TiTa2Pt [Ama2] was studied in r²SCAN, where its calculated E_gap with SO coupling equals 0.00 eV. Within r²SCAN, La2Pt4AuP3 [P-4m2] is found to have a calculated E_gap with SO coupling of 0.00 eV. Within r2SCAN+U, MnNpF6 [Fm-3m] is found to have a calculated E_gap with SO coupling of 1.91 eV. BiAlS2 [P3m1] was studied in HSE, where its calculated E_gap with SO coupling equals 0.00 eV. Within r²SCAN, Ag3Sb4F24 [I-43d] is found to have a calculated E_gap with SO coupling of 0.00 eV. La2Cu2I [P-6m2] was studied in r2SCAN+rVV10, where its calculated E_gap with SO coupling equals 0.00 eV. Within HSE, AgZrSnS4 [Imma] is found to have a calculated E_gap with SO coupling of 0.00 eV. SrMgSn [P63mc] was studied in HSE, where its calculated E_gap with SO coupling equals 0.00 eV.